| crystal | space group | method | field gradient Vzz (Ca) [×10²¹ V/m²] | field gradient's asymmetry (Ca) | quadrupole coupling size (Ca) [MHz] | highest NQR line (Ca) [MHz] |
|---|---|---|---|---|---|---|
| Cs5CaNi4F15 | P63/mmc | r2SCAN+U | 1.03 | 0.00 | 1.02 | 0.218 |